Simulation summary

SrC2O4·H2O in P-1, no. 2
functional: DFT (r2SCAN)
⟨q_Bader⟩(Sr): 1.70 e
⟨q_Bader⟩(H): 0.62 e
⟨q_Bader⟩(C): 1.75 e
⟨q_Bader⟩(O): -1.29 e

ZrNbNi in P21/m
functional: DFT (r2SCAN)
abs. cross section per particle volume (small sphere in water, 400–700 nm): 13 μm²/μm³
abs. cross section per particle volume (small sphere in water, 700–1350 nm): 3.4 μm²/μm³

WSb2O6 in Fmm2, no. 42
functional: DFT (r2SCAN)
total magnetic moment per atom: 0.00 μ_B/atom

Zr3AlC2 MAX phase in P63/mmc, Ta substituting for Zr (3-fold site), 1 in 24
functional: DFT-PBEsol
N(E) within ~0.4 eV of E_F: 0.300 states/eV per atom

Sn3HgSbAs in P2_1/m, no. 11
functional: r2SCAN+rVV10
number of electrons in occupied 5s states per Sb atom: 1.7
band center ε_5s − E_F of occupied Sb states: -9.33 eV
number of electrons in occupied 5p states per Sb atom: 3.4
band center ε_5p − E_F of occupied Sb states: -3.29 eV
number of electrons in occupied 4s states per As atom: 1.7
band center ε_4s − E_F of occupied As states: -10.91 eV

Bi3Ni3TaMg2 in Cc, no. 9
functional: DFT (r2SCAN)
number of electrons in occupied 5d states per Ta atom: 4.0
VBM-referenced center of mass of the occupied Ta 5d partial DOS: -2.74 eV
number of electrons in occupied 3d states per Ni atom: 9.0
VBM-referenced center of mass of the occupied Ni 3d partial DOS: -2.38 eV
number of electrons in occupied 6s states per Bi atom: 1.7
VBM-referenced center of mass of the occupied Bi 6s partial DOS: -11.91 eV

WB4 in P63/mmc
functional: HSE06+D3
orientation-averaged shear modulus G: 252 GPa
isotropic Young's modulus: 603 GPa
Poisson's ratio of a randomly oriented polycrystal: 0.196
C11: 631 GPa
C12: 139 GPa
C13: 103 GPa

C6H4S4 in P21/c, at 6 GPa
functional: PET-MAD-S 1.6+D3(BJ) (machine-learned potential)
remark: without LO-TO splitting
highest optical phonon frequency at Γ: 3279 cm^-1

AlTa2C MAX phase, (11-20) plane strained biaxially by -1%
functional: hybrid DFT (HSE06)
lowest ω_opt(Γ) (< 0 if imaginary): 68.19 cm^-1

PbO in Pnma, no. 62
functional: r2SCAN+rVV10
electron affinity of the monolayer: 2.20 eV
overall nucleus-to-nucleus thickness of the 2D sheet: 2.77 Å
interlayer distance in the bulk crystal: 6.03 Å
shortest interatomic distance between layers: 3.85 Å

ZnGa2Ni3 in P-3m1, no. 164
functional: DFT-PBEsol
lowest ω_opt(Γ) (< 0 if imaginary): 107.6 cm^-1
basal-plane resistivity due to electron-phonon scattering at 300 K: 9.751 μΩ·cm
ρ_c (phonon-limited, 300 K): 9.913 μΩ·cm
e-ph coupling constant: 0.423
electronic MFP λ_e (T = 300 K): 9.628 nm

La5BaP6 in C2/m, no. 12
functional: r2SCAN+rVV10
intensity reflection coefficient at 450 nm: 26 %
intensity reflection coefficient at 550 nm: 27 %
intensity reflection coefficient at 633 nm: 27 %
intensity reflection coefficient at 650 nm: 28 %

(001) sillimanite-type LiZnSO4F surface, top layer 2 O, then Zn, from the bulk band edges
functional: DFT (r2SCAN)
surface EA: 2.36 eV

AlTmSi in Cmcm, no. 63
functional: DFT (r2SCAN)
shear modulus: 72 GPa
elastic modulus (E): 175 GPa

Cd2TeSSe4 in C2/m, no. 12, superlattice period 2 + 2
functional: SevenNet-0 (machine-learned potential)
volume per atom: 26.0 Å3/atom

BiZrCa in I4/mmm, no. 139
functional: r2SCAN+rVV10
formation energy from the elements: -0.68 eV/atom

(11-20) AlMnSm3S7 surface in P6_3, no. 173, top layer a half-occupied layer of S, then S (out of SmS2), Sm, SmS (out of SmS2), a half-occupied layer of S and Sm
functional: DFT (r2SCAN)
outward relaxation of surface S atoms relative to the slab center: -0.23 Å

Hf2Ag3F14 in P-1, no. 2
functional: DFT (r2SCAN)
site magnetic moment (max.): 0.61 μB
net magnetization: 0.00 T

orthorhombic Fe3B in Pnma, (120) surface
functional: DFT (r2SCAN)
work function Φ: 4.14 eV

double perovskite HoBa2SbO6, holes
functional: r2SCAN with spin–orbit coupling
thermopower S with 1e+18 carriers/cm³ at 600 K: 817 uV/K
thermopower S with 1e+19 carriers/cm³ at 600 K: 618 uV/K
thermopower S with 1e+20 carriers/cm³ at 600 K: 420 uV/K
thermopower S with 1e+21 carriers/cm³ at 600 K: 223 uV/K

Cu15Cd8TiSn8Te16S16 in P1
functional: r2SCAN+rVV10
remark: the magnetic order is undecided
site magnetic moment (max.): 0.72 μB
net magnetization: 0.01 T
lowest energy among non-FM spin configurations, referenced to FM: 0.0 meV per magnetic atom

CaSiB2O6 in R-3, no. 148
functional: DFT (r2SCAN)
K_0: 154 GPa

TaHf2TiSi4 in Pmmm, no. 47
functional: DFT (r2SCAN)
volume per atom: 16.2 Å3/atom

Zr3CN2 in C2/c, no. 15
functional: DFT (r2SCAN)
calculated E_gap: 0.00 eV

P4_2/mnm GeO2(110)/Fm-3m Cs2GeF6(110) interface
functional: r2SCAN+rVV10 with HSE06 band edges
valence band offset of the film with respect to the substrate: 3.86 eV
conduction band offset of the film with respect to the substrate: -1.18 eV

Zn2Cd3Se4Te in Imm2, no. 44
functional: Stillinger-Weber (force field)
remark: without LO-TO splitting
highest optical phonon frequency at Γ: 317 cm^-1

(100) half-Heusler BiCoZr surface, top layer a half-occupied layer of Co, then ZrBi
functional: DFT (r2SCAN)
outward relaxation of surface Co atoms relative to the slab center: -0.39 Å

Cs in I4/mmm, no. 139
functional: DFT (r2SCAN)
principal component of the electric field gradient at the cesium site: 0.13 ×10²¹ V/m²
asymmetry parameter of the electric field gradient at Cs: 0.09
magnitude of the Cs quadrupole coupling constant: 0.011 MHz
Cs NQR frequency ν_NQR (highest line): 0.002 MHz

Ge(SeO3)2 in P21/c, S on O's site, site 4e at 0.29 0.71 0.59
functional: hybrid DFT (HSE06)
charge-state transition level (0/4+) referenced to the VBM: 1.37 eV
charge-state transition level (0/4+) under the CBM: 4.45 eV

Hf3TiO8 in P-1, Nb on Ti's site
functional: r2SCAN with HSE06 band edges
remark: further charges may be stable
unpaired electron count at charge +1: 0.00
unpaired electron count at charge 0: 1

A-La2O3, Zr_La–Sr_La center
functional: hybrid DFT (HSE06)
remark: the host may rearrange around Sr_La–Zr_La(+1); shallow levels aren't counted
highest stable charge state q_max: 1 e

PdRb5PoO2 in P4/mmm, no. 123
functional: r2SCAN+rVV10
energy offset ΔE to the next same-spin valence band: 0.28 eV